Simulation summary

B2 ZrRu | vdW-DF2 | volume of the unit cell 37.28 Å³ | number of formula units Z 1
Pb₆S₂SeTe₃ (space group C2/m) | r2SCAN | volume of the conventional unit cell 744.6 Å³ | number of formula units Z 2
MgHgZn₃S₅ (space group Imm2) | WC | cell volume V 419.7 Å³ | number of formula units Z 2
manganese aluminum (MnAl) (space group P4/mmm) | LDA | unit cell volume (2 atoms) 24.54 Å³
CaLuGaSi (space group Amm2) | r2SCAN | unit-cell volume 181.4 Å³ | number of formula units Z 2
In4GaNAs4 (space group I-4) | r2SCAN | unit-cell volume 483.9 Å³ | number of atoms in the cell 20 | volume per atom 24.19 Å³
BaPdBiO₆ (space group P312) | r2SCAN | unit cell volume 146.5 Å³ | number of atoms in the cell 9 | volume per atom 16.28 Å³
Al2Si2S3O3 (space group P1) | optB88-vdW | unit cell volume 145.7 Å³ | number of formula units Z 1
Zn₄S₃Se (space group P4̄m2) | PBEsol | unit-cell volume (8 atoms) 160.1 Å³
FeCu₅ (space group C2/m) | r2SCAN | volume of the unit cell 139.2 Å³ | number of formula units Z 2
In₃S (space group R3̄m) | r2SCAN | unit cell volume (hexagonal axes) 303.7 Å³ | number of atoms in the cell 12
Sc₂GeTe (space group R3m) | MS0 | conventional cell volume (hexagonal axes) 282.8 Å³ | number of atoms in the cell 12 | volume per atom 23.57 Å³
PbHgSe₂ (space group P3m1) | LDA | unit cell volume 128.3 Å³ | number of atoms in the cell 4
barium hydrogen sulfide (Ba(SH)₂) (space group Pnma) | r2SCAN | unit cell volume 471.6 Å³ | number of atoms in the cell 20
TiCo₂Al₅ (space group P2/m) | SevenNet-0 (machine-learned potential) | unit cell volume (Z = 1) 110.7 Å³
LaInTe₂ (space group R3̄m) | r2SCAN+rVV10 | unit cell volume (hexagonal axes, Z = 3) 439.7 Å³ | volume per atom 36.64 Å³
Co5NiAl2 (space group I4/mmm) | r2SCAN+rVV10 | unit cell volume 179.5 Å³ | number of atoms in the cell 16 | volume per atom 11.22 Å³
Cd₅Mg₂Te₇ (space group R3m) | r2SCAN | unit cell volume (hexagonal axes, 42 atoms) 1462 Å³
Sn3Si3N8 (space group R-3m) | r2SCAN+rVV10 | unit cell volume (hexagonal axes) 443.7 Å³ | number of formula units Z 3
SrCuScS₃ (space group Cmcm) | r2SCAN | cell volume V (Z = 4) 481.7 Å³
silver indium telluride (AgInTe₂) (space group P4̄m2) | r2SCAN+rVV10 | volume of the conventional unit cell (Z = 1) 133.6 Å³
La₂PtGa (space group P2₁/m) | r2SCAN | volume of the conventional unit cell (8 atoms) 214.6 Å³ | volume per atom 26.82 Å³
HfTiSi4 (space group Pm) | PBEsol | unit cell volume 89.57 Å³ | number of atoms in the cell 6
Rb₂(OH)₂·H₂O (space group P1) | r2SCAN+rVV10 | conventional cell volume 226.4 Å³ | number of formula units Z 2 | volume per atom 12.58 Å³